Task: estimate the DFT (PBE) result for MnFePtNi5 (Pmmm).
Answer: unit cell volume (8 atoms) 95.61 Å³ and volume per atom 11.95 Å³

Q: What does r2SCAN+U give for Ba2CrVO6 (P6_3/mmc)?
A: The volume of the conventional unit cell (Z = 4) is 502.8 Å³.

Q: What does r2SCAN meta-GGA give for HfZrN2 (P4/mmm)?
A: The cell volume V is 47.28 Å³ and the number of atoms in the cell is 4.

Q: What does LDA+SOC give for MgAgZn2 (P4/mmm)?
A: The cell volume V (Z = 1) is 61.02 Å³ and the volume per atom is 15.25 Å³.

Task: estimate the r2SCAN meta-GGA result for RbNa8Ag4 (I4/mmm).
Answer: volume of the unit cell (26 atoms) 723.8 Å³ and volume per atom 27.84 Å³

Task: estimate the SevenNet-0 (machine-learned potential) result for Pb3ZrRu2O9 (Cmmm).
Answer: unit cell volume 407.1 Å³ and number of formula units Z 2

Task: estimate the PET-MAD (a learned potential that was trained on r2SCAN), at its own relaxed structure and not DFT's result for AlB2-type MgB2 (P6/mmm).
Answer: unit cell volume (3 atoms) 28.11 Å³ and volume per atom 9.370 Å³

Q: What does DFT (PBE) give for PdNiAlBi (Pmn2_1)?
A: The unit cell volume is 140.2 Å³ and the number of formula units Z is 2.

Q: What does r2SCAN+rVV10 give for titanite-type CaGe2O5 (C2/c)?
A: The unit cell volume is 360.8 Å³ and the number of atoms in the cell is 32.

Q: What does r2SCAN meta-GGA give for BaCeAg2O4 (C2/m)?
A: The volume of the unit cell (16 atoms) is 318.2 Å³.

Task: estimate the r2SCAN+rVV10 result for KZr5N5 (P4/nmm).
Answer: unit cell volume (Z = 2) 390.3 Å³ and volume per atom 17.74 Å³

Q: What does r2SCAN+rVV10 give for CuAl2SbO6 (R3)?
A: The volume of the conventional unit cell (hexagonal axes) is 293.7 Å³ and the number of formula units Z is 3.

Q: What does SCAN give for ZrNi2Sb (P6_3/mmc)?
A: The cell volume V is 124.8 Å³ and the number of formula units Z is 2.

Task: estimate the DFT (PBE) result for Y2Mo4O15 (P2_1/c).
Answer: volume of the unit cell 703.5 Å³ and number of formula units Z 2

Q: What does PBE+D3(BJ) give for 2H-WSSe?
A: The unit cell volume (6 atoms) is 111.1 Å³.

Task: estimate the SevenNet-l3i5 (machine-learned potential) result for Rb2AgHoF6 (I4/m).
Answer: unit cell volume (20 atoms) 385.7 Å³

Q: What does rev-vdW-DF2 give for Ta10Sb5As2Te (Pm)?
A: The unit-cell volume is 364.5 Å³ and the number of formula units Z is 1.

Q: What does DFT (PBEsol) give for ZrTi2PdNi3P4 (Pm)?
A: The unit cell volume is 152.8 Å³, the number of atoms in the cell is 11 and the volume per atom is 13.89 Å³.

Q: What does PET-OMAD-S (machine-learned potential) give for Li4Si2Se5S (Cm)?
A: The unit cell volume (24 atoms) is 527.7 Å³.

Q: What does BEEF-vdW give for AuCuIn2Pb4 (P3m1)?
A: The cell volume is 235.4 Å³ and the number of formula units Z is 1.

Q: What does r2SCAN meta-GGA give for NiCu2Sn4 (C2/m)?
A: The cell volume is 264.9 Å³ and the number of atoms in the cell is 14.

Task: estimate the r2SCAN+rVV10 result for RbFeO6Cl (P312).
Answer: cell volume V 119.7 Å³ and number of atoms in the cell 9

Task: estimate the r2SCAN meta-GGA result for Gd4NiSi3O13 (P63).
Answer: volume of the unit cell 503.2 Å³ and number of formula units Z 2

Q: What does r2SCAN+rVV10 give for Lu3Zr2Bi3 (P6_3/mcm)?
A: The cell volume V (Z = 2) is 401.6 Å³.

Q: What does PET-MAD-S 1.6 (machine-learned potential) give for LaMg3 (P63/mmc)?
A: The cell volume (Z = 2) is 218.2 Å³.

Q: What does DFT-LDA give for hexagonal gadolinium(III) oxide (P-3m1)?
A: The cell volume V is 67.41 Å³ and the number of atoms in the cell is 5.

Task: estimate the DFT (PBEsol) result for HfTaV2Si4 (Pmmm).
Answer: cell volume V 115.9 Å³ and number of atoms in the cell 8

Task: estimate the r2SCAN meta-GGA result for CsTlPdF6 (Imma).
Answer: unit-cell volume 673.2 Å³ and number of atoms in the cell 36

Task: estimate the r2SCANh result for Ga15SbN16 (P3m1).
Answer: unit-cell volume 373.1 Å³ and number of atoms in the cell 32

Q: What does r2SCAN meta-GGA give for YbI2 (Pnnm)?
A: The unit-cell volume (6 atoms) is 242.1 Å³ and the volume per atom is 40.34 Å³.

Task: estimate the r2SCAN meta-GGA result for V2FeIr (P4/nmm).
Answer: unit cell volume 210.2 Å³, number of atoms in the cell 16 and volume per atom 13.14 Å³

Q: What does r2SCAN meta-GGA give for Ca2BiTaO6 (R3)?
A: The unit-cell volume (hexagonal axes, 30 atoms) is 423.3 Å³.